DFT results

Compound, Symmetry, Case, Functional, Result
Li₃Al₃(PO₄)₃(OH)₂F, "P1, triclinic", -, r2SCAN, oxygen 2p occupation number per atom 5.1; VBM-referenced center of mass of the occupied O 2p partial DOS -2.91 eV; fluorine 2p occupation number per atom 5.7; VBM-referenced center of mass of the occupied F 2p partial DOS -4.27 eV
Sc3As2Te, P63/mmc, spin-orbit: if heavy, "the Boltzmann equation for a metal (on r2SCAN's electron-phonon coupling, with PBEsol's spin-orbit correction)", "phonon-limited electrical resistivity at 300 K (r2SCAN, including any spin-orbit correction) 21.31 micro-ohm cm; ρph(300 K) along the most conductive axis 14.45 micro-ohm cm; ρ_max/ρ_min over crystal directions 29.29; electron λ_mfp (300 K, r2SCAN, any SOC correction applied) 13.5 nm; electron transport relaxation time τtr at 300 K (Drude model, r2SCAN, incl. any SOC correction) 27.3 fs; r2SCAN square-wire resistivity ρ (w = 8 nm, T = 300 K, any SOC correction included) 29.0 micro-ohm cm"
Ir₂CrGa, "I4/mmm, tetragonal", -, r2SCAN, magnetic moment 0.0 μB/atom
Mn3PdO8, R-3m, at 300 K, r2SCAN+U+rVV10, "κL,a 120 W/m·K; κL,b 120 W/m·K; κL along c 5.3 W/m·K"